Simulation summary

Bi2CoPdO6 (P2_1/c) by r2SCAN+U and HSE06 -> ε(0) 35.6
Be2SeS (P-4m2), temperature: 300, mass of: Be, mass: 37.2 by Boltzmann equation in r2SCAN, with Be's mass set to 37.2 -> Tr(κph)/3 at T = 300 K from the phonon Boltzmann equation at the r2SCAN level, with one atomic species assigned a different mass 41.90 W/(m·K), largest principal value of the r2SCAN BTE lattice thermal conductivity tensor at 300 K with the mass of one element artificially altered 44.90 W/(m·K), minimum over directions of the lattice thermal conductivity κl at 300 K from r2SCAN Boltzmann transport with mass substitution on one element 35.90 W/(m·K), κL,max/κL,min at 300 K (r²SCAN, BTE, mass of one element modified) 1.25, isotopically pure average lattice thermal conductivity at 300 K (r2SCAN, BTE, one element's mass changed) 44.59 W/(m·K), mean relative phonon linewidth at 300 K (BTE, r2SCAN, one element's mass changed) 0.43 %
Ti2I3Br (Pmn2_1) by HSE06 -> maximum absolute site-projected moment within Ti spheres 1.62 μ_B
Na3YI6 (C2) by r2SCAN shifted to the HSE06 gap + spin-orbit coupling -> direct optical absorption onset E_onset at 1 μm⁻¹ 4.15 eV, calculated onset–gap separation (E_onset − E_gap) 0.23 eV, direct optical absorption onset E_onset at 10 μm⁻¹ 4.33 eV, absorption coefficient at 589 nm from direct transitions 0.00 per μm, ideal solar cell efficiency η (thickness L = 0.5 μm, direct absorption) 0.0 %
BaSbTeO6 (P312) by r2SCAN -> total ms (with SOC) 0.63 μB per formula unit
SrMnInBr5 (C2/c) by r2SCAN+U+rVV10 -> calculated energy band gap 3.65 eV
SrHg2F8 (I422) by HSE06 -> maximum absolute site-projected moment within Hg spheres 0.36 μ_B, maximum absolute site-projected moment within F spheres 0.17 μ_B
HfTa4N4 (I4/m), cell parameters taken from HfZr4N4 by r2SCAN -> average nearest-neighbor distance 2.210 Å, avg. NN distance at the Ta site (5 neighbors) 2.319 Å
MgNi3B2 (P6422), Mg and Ni on each other's sites, charge: 0 by r2SCAN -> close anti-site pair energy 2.33 eV
TbWB4 (Pbam) by HSE06 (remark: 4f levels left out) -> calculated energy band gap 0.37 eV
SrTi(AsO4)2 (C2/m), free holes by r2SCAN + spin-orbit coupling -> S at carrier concentration 1e+18 cm⁻³ and T = 600 K 770 μV K⁻¹, S at carrier concentration 1e+19 cm⁻³ and T = 600 K 572 μV K⁻¹, S at carrier concentration 1e+20 cm⁻³ and T = 600 K 374 μV K⁻¹, S at carrier concentration 1e+21 cm⁻³ and T = 600 K 178 μV K⁻¹
neodymium(III) iodate (Nd(IO3)3) (P2_1/c), S-for-O substitution, on the 4e position, fractional coordinates 0.33, 0.59, 0.88 by r2SCAN with HSE06 band edges (remark: further charges may be stable) -> zero-phonon energy for electron capture at a centre of charge +4 3.24 eV, Franck-Condon shift dFC for capture of an electron by a center of charge +4 0.66 eV, mean phonon energy ħω for electron capture at q = +4 50 meV, luminescence band width at 300 K for capture of an electron by the defect with charge +4 0.49 eV
TaCoAl2(110) surface (P4/mmm), 6.0-Å-thick slab by r2SCAN -> average nearest-neighbor distance 2.530 Å, slab thickness d between the centres of the outermost atoms 4.074 Å, minimum interatomic distance 2.425 Å
SrCu2Zn10 (Fmmm) by r2SCAN -> Sr 4d partial density of states at the Fermi level per eV per Sr atom 1.20, Cu 3d partial density of states at the Fermi level per eV per Cu atom 0.13, Zn 3d partial density of states at the Fermi level per eV per Zn atom 0.008
MgS2 (Pa-3) by HSE06 -> formation energy from the elements -1.05 eV/atom
CaLa2Zn (P4/mmm) by r2SCAN -> DOS(EF) 1.03 per eV per atom